Task: estimate the DFT-r2SCAN result for CeThO4 (P4/mmm).
Answer: energy of formation -3.95 eV per atom

Task: estimate the DFT-r2SCAN result for Hf3Au2BeAl3 (P-62m).
Answer: energy of formation -0.47 eV per atom

Q: What does DFT-r2SCAN give for PdPbSb (F-43m)?
A: The energy of formation is -0.23 eV per atom.

Q: What does DFT-PBE give for AlGa3P3N (R3m)?
A: The energy of formation is -0.36 eV per atom.

Task: estimate the DFT-PBEsol result for Cd2GeS4 (I-42m).
Answer: energy of formation -0.51 eV per atom

Task: estimate the DFT-r2SCAN result for PdAuSb4 (P2/m).
Answer: energy of formation -0.20 eV per atom

Q: What does r2SCAN+U give for Mn3Cl8 (C2/m)?
A: The energy of formation is -1.32 eV per atom.

Q: What does DFT-PBEsol give for W2Ag (P-3m1)?
A: The energy of formation is 0.54 eV per atom.